Calculated properties

According to r2SCAN, Hg5O4Cl2 in Ibam has an average Bader volume per Hg atom of 21.3 Å3, an average Bader volume per O atom of 12.7 Å3 and an average Bader volume per Cl atom of 27.1 Å3.
According to HSE06, PtSeS in F$\bar{4}$3m has a heat of formation of -0.46 eV/atom.
At the r2SCAN+rVV10 level, RbErSbF7 in P-1 (remark: 4f levels left out) shows a computed energy gap of 5.57 eV.
According to PET-OMAD-S (machine-learned potential), KYS$_{2}$ in R$\bar{3}$m (-1% biaxial strain in the (11-20) plane) (remark: without LO-TO splitting) has a highest phonon wavenumber at q = 0 (without LO–TO splitting) of 270 cm⁻¹.
At the RPBE level, Sr$_{3}$Cr$_{2}$O$_{8}$ in R$\bar{3}$m shows a heat of formation of -2.36 eV/atom.
According to B1WC, In3Ga4AlP8 in Pm has a computed energy gap of 1.70 eV.
According to r2SCAN+rVV10, CsSm2CuSe4 in Cmcm has a maximum phonon frequency of 214 cm⁻¹, a highest zone-centre LO frequency of 214 cm⁻¹, an arithmetic mean of the phonon frequencies of 118 cm⁻¹, a T$_{D}$ derived from the average phonon frequency of 227 K, a largest frequency gap in the phonon band structure of 0 cm⁻¹ and a zero-point energy of 22.0 meV/atom.
At the r2SCAN+rVV10 level, Ca$_{2}$MgSbAs in Cmc2$_{1}$ (at 600 K) shows an intragranular κ$_{lat}$ along the a axis (grain size 100 nm) of 1.6 W/mK, a lattice thermal conductivity along the b axis within a single 100 nm grain of 0.96 W/mK and a c-axis lattice thermal conductivity of a single 100 nm grain of 1.1 W/mK.
According to r2SCAN+rVV10 with HSE06 band edges, an O vacancy in Cs$_{2}$O$_{2}$ in Immm (in the growth that favours it most) has a charge-state 0 formation energy (E$_{F}$ at the VB maximum) of 0.20 eV and a charge-state -1 formation energy (E$_{F}$ at the VB maximum) of 3.39 eV.
According to r2SCAN+rVV10, TiAl(101) on a MgF$_{2}$(100) substrate has an interface spacing of 1.97 Å.
At the r2SCAN level, BaAuAl$_{2}$ in Cmcm shows a σ$_{abs}$/V for a small spherical nanoparticle in water at λ = 400–700 nm of 21 μm²/μm³ and a σ$_{abs}$/V for a small spherical nanoparticle in water at λ = 700–1350 nm of 7.8 μm²/μm³.
According to PBEsol, BeZnSeTe in R3m (+3% uniaxial strain along [1-100]) has a cell volume per atom of 22.5 Å³ per atom.
At the r2SCAN with HSE06 band edges level, antisite Zn on the Cu sublattice in kesterite Cu$_{2}$ZnSnS$_{4}$ (site 2c at 0 0.5 0.25, in the growth that favours it most) (remark: further charges may be stable) shows a charge-state +1 formation energy (E$_{F}$ at the VB maximum) of -0.22 eV and a charge-state 0 formation energy (E$_{F}$ at the VB maximum) of 1.07 eV.
According to PBEsol, LiAgSe in F$\bar{4}$3m has a heat of formation of -0.56 eV/atom.
According to r2SCAN with HSE06 band edges, PdTe$_{2}$ in contact with β-Ga$_{2}$O$_{3}$(100) (remark: this method failed its lab check) has a φ$_{Bn}$ of 1.35 eV and a φ$_{Bp}$ of 2.84 eV.
According to WC, a neutral interstitial Li atom in In$_{4}$As$_{3}$Sb in Pmm2 (32-atom cell, from the pure elements) (remark: doubtful: it includes the strain energy of another functional's geometry) has a defect formation energy of -0.71 eV.